Calculations on Cu3O4 in Ibam with r2SCAN yield an elastic constant (C44) of 38.8 GPa, an elastic constant (C55) of 66.3 GPa and an elastic constant (C66) of 62.0 GPa.
Calculations on VMoGe4 in C2/m with r2SCAN yield an elastic constant (C44) of 161 GPa, an elastic constant (C55) of 136 GPa, an elastic constant (C66) of 155 GPa, an elastic constant (C15) of -16.2 GPa, an elastic constant (C25) of -11.2 GPa and an elastic constant (C35) of 37.6 GPa.
With r2SCAN+rVV10, we obtain for C16H8O8Th in C2/c an elastic constant (C46) of -7.4 GPa.
Calculations on SrCaNiWO6 in Pc with r2SCAN+U and HSE06 yield an elastic constant (C11) of 255 GPa, an elastic constant (C12) of 108 GPa, an elastic constant (C13) of 113 GPa, an elastic constant (C22) of 240 GPa, an elastic constant (C23) of 106 GPa and an elastic constant (C33) of 254 GPa.
With r2SCAN, we obtain for Ti5Sb in Cmmm an elastic constant (C44) of 72.7 GPa, an elastic constant (C55) of 106 GPa and an elastic constant (C66) of 58.3 GPa.
With r2SCAN, we obtain for WRh in Pmma an elastic constant (C44) of 120 GPa, an elastic constant (C55) of 132 GPa and an elastic constant (C66) of 146 GPa.
With r2SCAN, we obtain for Gd2(CN2)NI in Cmmm an elastic constant (C11) of 127 GPa, an elastic constant (C12) of 53.7 GPa, an elastic constant (C13) of 48.4 GPa, an elastic constant (C22) of 200 GPa, an elastic constant (C23) of 54.7 GPa and an elastic constant (C33) of 144 GPa.
With r2SCAN, we obtain for Mg3HfIr4 in P4/mmm an elastic constant (C11) of 310 GPa, an elastic constant (C12) of 95.3 GPa, an elastic constant (C13) of 129 GPa, an elastic constant (C33) of 270 GPa, an elastic constant (C44) of 106 GPa and an elastic constant (C66) of 73.9 GPa.